First-principles data

r2SCAN+rVV10 predicts that In₂CuLiSe₄ (I4̄) has a magnetic moment per formula unit of 0.00 μB.

HSE06 hybrid DFT predicts that Ga₄Rh₂Mn (P4/mmm) has a magnetic moment per formula unit of 0.00 μB.

r2SCAN meta-GGA predicts that WLiCsO₄ (F4̄3m) has a magnetic moment per formula unit of 0.00 μB.

r2SCAN meta-GGA predicts that Ni₂HgCs₂S₄ (Fmmm) has a magnetic moment per formula unit of 0.00 μB.